{"compound": "Te0.62Ga0.26Ge0.12 glass", "method": "r2SCAN+rVV10", "remark": "a learned potential made the glass; this method failed its lab check; its conductivities tend to be low", "Allen-Feldman thermal conductivity (100 K) [W/(m K)]": 0.132, "Allen-Feldman thermal conductivity (150 K) [W/(m K)]": 0.138, "Allen-Feldman thermal conductivity (200 K) [W/(m K)]": 0.141, "Allen-Feldman thermal conductivity (250 K) [W/(m K)]": 0.142, "Allen-Feldman thermal conductivity (400 K) [W/(m K)]": 0.143, "Allen-Feldman thermal conductivity (500 K) [W/(m K)]": 0.144}